r²SCAN shifted to the HSE06 gap predicts that radium gadolinium americium oxide (Ra₂GdAmO₆) (space group Fm3̄m) has a photon energy at which the direct absorption coefficient reaches 10 μm⁻¹ of 4.11 eV, a direct absorption coefficient at 589 nm of 0.00 per μm and an ideal PCE at 0.5 μm absorber thickness (direct transitions only) of 1.2 %.
r²SCAN+U+rVV10 shifted to the HSE06 gap predicts that Rb2MnGeCl6 (space group Fm-3m) has a photon energy at which the direct absorption coefficient reaches 10 μm⁻¹ of 4.15 eV, a direct absorption coefficient at 589 nm of 0.00 per μm and an ideal PCE at 0.5 μm absorber thickness (direct transitions only) of 0.6 %.
r²SCAN+rVV10 shifted to the HSE06 gap predicts that cesium rubidium rhodium chloride (Cs₂RbRhCl₆) (space group Fm3̄m) has a photon energy at which the direct absorption coefficient reaches 10 μm⁻¹ of 5.13 eV, a direct absorption coefficient at 589 nm of 0.00 per μm and an ideal PCE at 0.5 μm absorber thickness (direct transitions only) of 0.2 %.
r²SCAN shifted to the HSE06 gap predicts that Na6OSI2 (space group Fm-3m) has a photon energy at which the direct absorption coefficient reaches 10 μm⁻¹ of 4.64 eV, a direct absorption coefficient at 589 nm of 0.00 per μm and an ideal PCE at 0.5 μm absorber thickness (direct transitions only) of 1.3 %.
r²SCAN+U shifted to the HSE06 gap gives magnesium cobalt chromium oxide (MgCoCr₄O₈) (space group F4̄3m) a photon energy at which the direct absorption coefficient reaches 10 μm⁻¹ of 4.76 eV, a direct absorption coefficient at 589 nm of 0.00 per μm and an ideal PCE at 0.5 μm absorber thickness (direct transitions only) of 0.0 %.
r²SCAN shifted to the HSE06 gap gives ZrOSe (space group P2₁3) a photon energy at which the direct absorption coefficient reaches 10 μm⁻¹ of 3.72 eV, a direct absorption coefficient at 589 nm of 0.00 per μm and an ideal PCE at 0.5 μm absorber thickness (direct transitions only) of 0.6 %.
r²SCAN+U+rVV10 shifted to the HSE06 gap predicts that rubidium lead nickel chloride (Rb₂PbNiCl₆) (space group Fm3̄m) has a photon energy at which the direct absorption coefficient reaches 10 μm⁻¹ of 3.56 eV, a direct absorption coefficient at 589 nm of 0.00 per μm and an ideal PCE at 0.5 μm absorber thickness (direct transitions only) of 1.5 %.
r²SCAN+rVV10 shifted to the HSE06 gap gives francium rubidium scandium bromide (Fr₂RbScBr₆) (space group Fm3̄m) a photon energy at which the direct absorption coefficient reaches 10 μm⁻¹ of 5.09 eV, a direct absorption coefficient at 589 nm of 0.00 per μm and an ideal PCE at 0.5 μm absorber thickness (direct transitions only) of 0.0 %.